r2SCAN run on cubic YTh3P4 (No. 221) finished: V_zz at the Y nucleus = 0.00 ×10²¹ V/m², V_zz at the Th nucleus = -0.60 ×10²¹ V/m², EFG asymmetry parameter η at the Th site = 0.00, Th quadrupolar coupling constant C_Q (absolute value) = 45.2 MHz, highest nuclear quadrupole resonance frequency of thorium = 13.6 MHz
r2SCAN run on orthorhombic V9Ga2Sn (No. 47) finished: V_zz at the Sn nucleus = 1.20 ×10²¹ V/m², EFG asymmetry parameter η at the Sn site = 0.68
r2SCAN+rVV10 run on tetragonal Na4NpSe5 (No. 87) finished: V_zz at the Na nucleus = 0.61 ×10²¹ V/m², EFG asymmetry parameter η at the Na site = 0.05, Na quadrupolar coupling constant C_Q (absolute value) = 1.54 MHz, highest nuclear quadrupole resonance frequency of sodium = 0.769 MHz
r2SCAN run on orthorhombic Ba2Si (No. 62) finished: V_zz at the Si nucleus = 0.34 ×10²¹ V/m², EFG asymmetry parameter η at the Si site = 0.29
r2SCAN run on cubic YCo3C (No. 221) finished: V_zz at the Y nucleus = 0.00 ×10²¹ V/m², V_zz at the Co nucleus = -4.56 ×10²¹ V/m², EFG asymmetry parameter η at the Co site = 0.00, Co quadrupolar coupling constant C_Q (absolute value) = 46.3 MHz, highest nuclear quadrupole resonance frequency of cobalt = 9.91 MHz, V_zz at the C nucleus = 0.00 ×10²¹ V/m²
r2SCAN run on Rb2Li3AlO4 (Ibam) finished: V_zz at the Rb nucleus = -2.42 ×10²¹ V/m², EFG asymmetry parameter η at the Rb site = 0.63, Rb quadrupolar coupling constant C_Q (absolute value) = 7.82 MHz, highest nuclear quadrupole resonance frequency of rubidium = 4.16 MHz, V_zz at the Al nucleus = 2.10 ×10²¹ V/m², EFG asymmetry parameter η at the Al site = 0.02
r2SCAN run on CaMgAuGa (Amm2) finished: V_zz at the Mg nucleus = -1.28 ×10²¹ V/m², EFG asymmetry parameter η at the Mg site = 0.72, Mg quadrupolar coupling constant C_Q (absolute value) = 6.17 MHz, highest nuclear quadrupole resonance frequency of magnesium = 1.71 MHz, V_zz at the Ga nucleus = -2.90 ×10²¹ V/m², EFG asymmetry parameter η at the Ga site = 0.70
r2SCAN run on monoclinic NiAu5In4 (No. 12) finished: V_zz at the Ni nucleus = -0.87 ×10²¹ V/m², Ni quadrupolar coupling constant C_Q (absolute value) = 3.41 MHz, highest nuclear quadrupole resonance frequency of nickel = 1.74 MHz